- triclinic KBa7V4O16TeI (P1), N_O: the study of a defect in HSE06 (with r2SCAN's lattice and size correction) donor ionisation energy EC − ED calculated with HSE06 2.32 eV, defect acceptor ionization energy EA − EV calculated with HSE06 1.15 eV, min(ET − EV, EC − ET) for the deepest defect level in HSE06 1.15 eV